DFT results

Q: What does PBEsol+DMFT give for Ge1 Si1 Ta2 Ti2 (P4mm) (+2.25% shear deformation between [110] and [001])?
A: The Sommerfeld parameter γ is 9.270 mJ/(mol K²).

Task: estimate the PBEsol+DMFT result for a (11$\bar{2}$0)-oriented surface of La1 Mg1 Ni2 P2 (P$\bar{3}$m1) (5.9 Å thick layer).
Answer: Sommerfeld parameter γ 8.886 mJ/(mol K²)

Task: estimate the PBEsol+DMFT result for Co2 Sc1 Sn1 (Fm$\bar{3}$m) (pressurized to 20 GPa).
Answer: Sommerfeld parameter γ 26.764 mJ/(mol K²)

Task: estimate the PBEsol+DMFT result for a (11$\bar{2}$0)-oriented surface of C2 Cr1 Ta1 V1 (R3m) (5.9 Å thick layer).
Answer: Sommerfeld parameter γ 17.330 mJ/(mol K²)

Q: What does PBEsol+DMFT give for Ni2AuCuIn2 (P3m1)?
A: The Sommerfeld parameter γ is 8.004 mJ/(mol K²).

Q: What does PBEsol+DMFT give for Co1 Pt1 (P4/nmm)?
A: The Sommerfeld parameter γ is 42.10 mJ/(mol K²).

Q: What does PBEsol+DMFT give for a (10$\bar{1}$0)-oriented surface of Co1 Ga3 Ti2 (P6$_{3}$/mmc) (4.3 Å thick layer)?
A: The Sommerfeld parameter γ is 44.166 mJ/(mol K²).

Q: What does PBEsol+DMFT give for C1 N2 Nb1 Zr2 (I4mm) (using the HfZr$_{2}$CN$_{2}$ cell parameters)?
A: The Sommerfeld parameter γ is 4.986 mJ/(mol K²).

Task: estimate the PBEsol+DMFT result for C2 N3 Ru3 Ta2 (P3m1).
Answer: Sommerfeld parameter γ 10.78 mJ/(mol K²)

Task: estimate the PBEsol+DMFT result for Pd3 Se4 (Fd$\bar{3}$m).
Answer: Sommerfeld parameter γ 8.680 mJ/(mol K²)

Q: What does PBEsol+DMFT give for RuBiO4 (Cmcm)?
A: The Sommerfeld parameter γ is 24.018 mJ/(mol K²).

Q: What does PBEsol+DMFT give for ordered NbW$_{0.5}$Mo$_{0.5}$ (P4/mmm)?
A: The Sommerfeld parameter γ is 2.752 mJ/(mol K²).

Q: What does PBEsol+DMFT give for Ba1 Co2 Ga2 Sn4 Sr1 (Amm2) (using the BaSrPt$_{2}$Ga$_{2}$Sn$_{4}$ cell parameters)?
A: The Sommerfeld parameter γ is 23.18 mJ/(mol K²).

Q: What does PBEsol+DMFT give for Ir1 Ti1 (Cmmm) (-1.5% biaxial strain parallel to (001))?
A: The Sommerfeld parameter γ is 3.898 mJ/(mol K²).

Q: What does PBEsol+DMFT give for Au1 In3 Rh2 Y3 (P$\bar{6}$2m)?
A: The Sommerfeld parameter γ is 14.400 mJ/(mol K²).

Task: estimate the PBEsol+DMFT result for a (10$\bar{1}$0)-cut slab of Nb1 Ta2 (approx. thickness: 12 Å, orientation: {211} (parent cubic basis), substitution: V for outermost Ta).
Answer: Sommerfeld parameter γ 26.115 mJ/(mol K²)